Calculated properties

Q: What does MACE-MPA-0 (machine-learned potential) give for PtNiZn3 (space group C2/c)?
A: The cell volume (Z = 4) is 271.3 Å³ and the volume per atom is 13.56 Å³.

Task: estimate the r2SCAN meta-GGA result for wadeite-type K<sub>2</sub>Si<sub>4</sub>O<sub>9</sub>.
Answer: cell volume 361.2 Å³ and number of formula units Z 2

Task: estimate the HSE06 hybrid DFT result for ordered YCd<sub>0.5</sub>Mg<sub>0.25</sub>Zn<sub>0.25</sub>AsO (space group I-42m).
Answer: cell volume (32 atoms) 588.8 Å³

Q: What does r2SCAN meta-GGA give for RuV<sub>2</sub>Si<sub>6</sub> (space group C2)?
A: The cell volume (Z = 2) is 224.5 Å³.

Task: estimate the r2SCAN+rVV10 result for Ta<sub>5</sub>Ge<sub>3</sub>B (space group P6<sub>3</sub>/mcm).
Answer: cell volume (18 atoms) 270.4 Å³

Task: estimate the DFT (PBE) result for W<sub>2</sub>CaB<sub>2</sub> (space group I4/mmm).
Answer: cell volume 162.0 Å³ and number of formula units Z 2

Q: What does rev-vdW-DF2 give for orthorhombic PdS<sub>2</sub>?
A: The cell volume is 227.0 Å³ and the number of formula units Z is 4.

Q: What does MS-PBEl give for TaNb3Au2 (space group Amm2)?
A: The cell volume is 208.0 Å³ and the number of formula units Z is 2.